MgHg₃S₂SeTe (space group Cm, #8) | r2SCAN+D4+SOC | ΔH_mix relative to Hg₄S₂SeTe (Cm) and Mg₄S₂SeTe (Cm): 16.11 meV atom⁻¹